crystal, symmetry, functional, N(E_F) [per eV per atom]
Pt2AuZn7, P3m1, r2SCAN, 0.28
Au4Ag4La3, Immm, r2SCAN, 0.52
SnBa2SbTe5, Cmc2_1, r2SCAN+rVV10, 0.24
GaAu2LaSi, P4/nmm, r2SCAN, 0.35
Zn2Au2Ti, Cmcm, r2SCAN, 0.43
GaIrV2, Immm, r2SCAN, 0.44
Sr2ScGeSe5, Cmc21, r2SCAN+rVV10, 0.056
In3Rh2Nb3, P-62m, r2SCAN, 0.42